Computed values

Formula  Symmetry  Method  Result
BaB2HfO6  R-3  PET-MAD-S 1.6 (machine-learned potential)  unit-cell volume (hexagonal axes) 390.3 Å³; number of formula units Z 3
LuCuO2  P63/mmc  GGA-PBEsol  unit-cell volume (8 atoms) 115.1 Å³; volume per atom 14.39 Å³
Ga2Si  Pmna  r²SCAN  unit-cell volume (Z = 24) 1423 Å³; volume per atom 19.76 Å³
Nb2CoSi2  Immm  mBEEF  unit-cell volume (Z = 2) 137.5 Å³
ordered In0.75Ga0.25Te  I-42m  r²SCAN  unit-cell volume 515.0 Å³; number of atoms in the cell 16
KLi2As  Pmmn  GGA-PBEsol  unit-cell volume (8 atoms) 184.1 Å³
Ra2NdFeO5  Ima2  r2SCAN+U  unit-cell volume 612.0 Å³; number of atoms in the cell 36
Ni3Pd  P-6m2  MACE-MPA-0 (machine-learned potential)  unit-cell volume 48.91 Å³; number of atoms in the cell 4; volume per atom 12.23 Å³
C13H6F4O4Te  P212121  HSE06+D3(BJ)  unit-cell volume (112 atoms) 1303 Å³; volume per atom 11.63 Å³
ilmenite zinc metastannate  -  DFT-LDA  unit-cell volume (hexagonal axes) 331.6 Å³; number of formula units Z 6
TiTaC2  R-3m  GGA-PBE  unit-cell volume (hexagonal axes, Z = 6) 258.5 Å³
BaSrCuO2Se  I4/mmm  GGA-PBEsol  unit-cell volume 443.4 Å³; number of atoms in the cell 24